r2SCAN+U predicts that CuPtO4 [P21/c, monoclinic] has a distance to the convex hull of 112 meV/atom, a DOS at E_F of 0.19 per eV per atom, a bare Sommerfeld coefficient of 2.76 mJ/(mol K²), a density of 8.67 g/cm^3 and an E_form (SOC) of -0.539 eV/atom. r2SCAN meta-GGA predicts that Fe2Co7Ni [C2/m, monoclinic] has a distance to the convex hull of 106 meV/atom, an energy of cohesion of 4.70 eV/atom, a DOS at E_F of 0.84 per eV per atom, a bare Sommerfeld coefficient of 19.7 mJ/(mol K²) and a density of 8.80 g/cm^3. r2SCAN meta-GGA predicts that Rh5Pt4 [I4/mmm, tetragonal] has a distance to the convex hull of 5 meV/atom, an energy of cohesion of 5.57 eV/atom, a DOS at E_F of 1.60 per eV per atom, a bare Sommerfeld coefficient of 34.02 mJ/(mol K²), a density of 16.58 g/cm^3 and an E_form (SOC) of -0.025 eV/atom. r2SCAN meta-GGA predicts that ordered Hf1.5Ti0.5Zn [P4mm, tetragonal] has a distance to the convex hull of 10 meV/atom, an energy of cohesion of 4.64 eV/atom, a DOS at E_F of 0.76 per eV per atom, a bare Sommerfeld coefficient of 5.40 mJ/(mol K²), a density of 10.59 g/cm^3 and an E_form (SOC) of -0.189 eV/atom. r2SCAN meta-GGA gives Sc2CoNiAl [Imm2] a distance to the convex hull of 32 meV/atom, an energy of cohesion of 4.68 eV/atom, a DOS at E_F of 0.68 per eV per atom, a bare Sommerfeld coefficient of 8.00 mJ/(mol K²) and a density of 4.93 g/cm^3. r2SCAN meta-GGA predicts that LaPt2In [Amm2, orthorhombic] has a distance to the convex hull of 29 meV/atom, an energy of cohesion of 5.42 eV/atom, a DOS at E_F of 0.27 per eV per atom, a bare Sommerfeld coefficient of 2.56 mJ/(mol K²), a density of 12.1 g/cm^3 and an E_form (SOC) of -0.954 eV/atom. r2SCAN meta-GGA predicts that LaNi3In6 [Pmmn, orthorhombic] has a distance to the convex hull of 13 meV/atom, an energy of cohesion of 3.60 eV/atom, a DOS at E_F of 0.42 per eV per atom, a bare Sommerfeld coefficient of 9.8 mJ/(mol K²) and a density of 8.28 g/cm^3. r2SCAN meta-GGA predicts that γ-Ce3Al has a distance to the convex hull of 11 meV/atom, an energy of cohesion of 4.10 eV/atom, a DOS at E_F of 1.78 per eV per atom, a bare Sommerfeld coefficient of 16.76 mJ/(mol K²) and a density of 7.04 g/cm^3. Measurements on Ce3Al (hexagonal, P63/mmc) find a density of 6.342 g/cm³ (X-ray density). Measurements on Ce3Al (α, Ni3Sn type, P63/mmc) find a Sommerfeld coefficient of 255.2 mJ/(mol K²) (high-temperature value, above magnetic order, specific heat). r2SCAN meta-GGA gives YRuSb2 [P4/nmm] a distance to the convex hull of 83 meV/atom, an energy of cohesion of 4.60 eV/atom, a DOS at E_F of 0.32 per eV per atom, a bare Sommerfeld coefficient of 3.00 mJ/(mol K²), a density of 7.81 g/cm^3 and an E_form (SOC) of -0.721 eV/atom. r2SCAN meta-GGA predicts that Ni5As [Cmmm] has a distance to the convex hull of 61 meV/atom, an energy of cohesion of 4.42 eV/atom, a DOS at E_F of 1.05 per eV per atom, a bare Sommerfeld coefficient of 14.88 mJ/(mol K²) and a density of 9.28 g/cm^3. r2SCAN meta-GGA predicts that Ta2VFe5B2 [P4/mbm] has a distance to the convex hull of 136 meV/atom, an energy of cohesion of 5.91 eV/atom, a DOS at E_F of 0.32 per eV per atom, a bare Sommerfeld coefficient of 7.6 mJ/(mol K²), a density of 10.89 g/cm^3 and an E_form (SOC) of -0.284 eV/atom. r2SCAN meta-GGA predicts that Ba4AmRu3O12 [C2/m, monoclinic] has a distance to the convex hull of 0.0 meV/atom, an energy of cohesion of 5.49 eV/atom, a DOS at E_F of 0.19 per eV per atom, a bare Sommerfeld coefficient of 8.8 mJ/(mol K²), a density of 7.28 g/cm^3 and an E_form (SOC) of -2.335 eV/atom. r2SCAN meta-GGA gives Ta2CuGa3 [P63/mmc, hexagonal] a distance to the convex hull of 0.0 meV/atom, an energy of cohesion of 5.00 eV/atom, a DOS at E_F of 0.17 per eV per atom, a bare Sommerfeld coefficient of 2.40 mJ/(mol K²), a density of 12.01 g/cm^3 and an E_form (SOC) of -0.286 eV/atom. r2SCAN+rVV10 gives La3BiSe2 [P-3m1, trigonal] a distance to the convex hull of 21 meV/atom, an energy of cohesion of 5.37 eV/atom, a DOS at E_F of 0.46 per eV per atom, a bare Sommerfeld coefficient of 6.42 mJ/(mol K²), a density of 7.06 g/cm^3 and an E_form (SOC) of -1.926 eV/atom. r2SCAN meta-GGA predicts that Mn2Pd2PtAu2 [C2/m, monoclinic] has a distance to the convex hull of 55 meV/atom, an energy of cohesion of 4.29 eV/atom, a DOS at E_F of 0.35 per eV per atom, a bare Sommerfeld coefficient of 5.81 mJ/(mol K²), a density of 13.81 g/cm^3 and an E_form (SOC) of -0.404 eV/atom. r2SCAN meta-GGA predicts that Ta5Al3 [C2/m, monoclinic] has a distance to the convex hull of 44 meV/atom, an energy of cohesion of 6.58 eV/atom, a DOS at E_F of 0.54 per eV per atom, a bare Sommerfeld coefficient of 10.24 mJ/(mol K²), a density of 12.08 g/cm^3 and an E_form (SOC) of -0.276 eV/atom.